Ca2NiCuAs2 [P-6m2]; r²SCAN; wavelength at the reflectance minimum 570 nm; reflectivity at the bottom of the spectral dip 31 %
Mg5Se4S [R-3m]; HSE; calculated smallest direct gap 3.50 eV
hexagonal Ag4Cd2Al3 [P63/mmc]; r²SCAN; volume 17 Å³/atom
beta-lead(II) tellurite, N_O, Wyckoff position 4a (0.06, 0.88, 0.95); r2SCAN with HSE06 band edges; photoluminescence linewidth at room temperature for recombination of a conduction-band electron with the defect in charge state 0 0.61 eV
monoclinic Ba2LaTaO6 [C2/m], (001) facet, a half layer of La termination above O; r²SCAN; out-of-plane displacement of outer lanthanum atoms (positive away from the slab centre) -0.21 Å
monoclinic Na3CeRh2Se6 [C2/m]; r²SCAN; Se 4p-band center vs. EF (occupied states) -3.56 eV
monoclinic InGa2AlS6 [C2/c]; r²SCAN; Eg (r2SCAN, no SOC) 1.75 eV
monoclinic CsCu2BrCl2 [P21/m]; r2SCAN+rVV10; C44 12.5 GPa; C55 6.3 GPa; C66 14.2 GPa; C15 2.5 GPa; C25 0.8 GPa; C35 -0.7 GPa
trigonal HgVCl2 [P-3m1]; r2SCAN+U+rVV10; magnetization M 0.0 μ_B/atom
monoclinic Gd4ZrO4Se4 [C2/m]; r²SCAN; effective mass of electrons 0.56 m_e
cubic Ba2ZrTiO6 [Fm-3m]; GGA-PBEsol; wavenumber of the lowest-lying optical phonon at the Brillouin zone centre (negative if imaginary) 109.5 cm-1; orientationally averaged electronic relative permittivity εr,∞ 5.670; n_avg (long-wavelength limit, mean over directions) 2.381; optical anisotropy Δn (ne − no) 0.000
tetragonal K2CaMgAs2 [P-4m2]; r2SCAN+rVV10; mh (∥ ab) 1.9 m_e; hole eff. mass (c direction) 20 m_e
monoclinic Ni3Sn4 [C2/m]; r²SCAN; absorption cross section per unit volume of a small sphere in water from 400 to 700 nm 13 μm²/μm³; absorption cross section per unit volume of a small sphere in water from 700 to 1350 nm 4.9 μm²/μm³
monoclinic InHfF5 [P21/c]; r²SCAN; energy above the convex hull 7 meV per atom; atomization energy per atom 5.32 eV atom⁻¹; density 6.16 g/cm3; spin-orbit-corrected formation energy per atom -3.439 eV atom⁻¹
In4SbS8 [Cm]; r2SCAN+rVV10; volume 25 Å³/atom
ScHf2Co3 [P-3m1]; r²SCAN; N_3d(EF) of Sc in states/(eV·Sc atom) 0.29; N_5d(EF) of Hf in states/(eV·Hf atom) 0.46; N_3d(EF) of Co in states/(eV·Co atom) 0.17